DFT results

Na2MgIrO4 (P2/m) by r2SCAN -> magnetic moment per formula unit 1.00 μB
Mn3P2 (C2/m, No. 12) by r2SCAN -> magnetic moment 0.00 μB per formula unit
CoPd4Be5 (P4/mmm, No. 123) by r2SCAN -> magnetic moment 0.00 μB/formula unit
Na3LuF6 (Ia-3, No. 206) by r2SCAN -> magnetic moment 0.00 μB/formula unit
CaTiVCoCu (Cmcm, No. 63) by r2SCAN -> magnetic moment per formula unit 1.13 μB
Sr2MnReO6 (Fm-3m, No. 225) by rSCAN (remark: doubtful) -> magnetic moment per formula unit 1.69 μB
Ca19In8N7 (Fm-3m, No. 225) by r2SCAN -> total spin moment per formula unit 0.75 μB
CsPdF4 (Imma, No. 74) by r2SCAN -> magnetic moment 0.00 μB/formula unit
TaMnIr2 (I-4m2, No. 119) by HSE06 (remark: not the ground state) -> magnetic moment per formula unit 4.15 μB
In2SbP (I-42d, No. 122) by HSE06 -> net magnetic moment per formula unit 0.00 μB
MoRu (Pm-3m, No. 221) by PBEsol (remark: doubtful; another spin order may be lower) -> total spin moment 0.62 μB/formula unit
Cu3Te4 (P-42m, No. 111) by r2SCAN+rVV10 -> net moment 0.00 μB/formula unit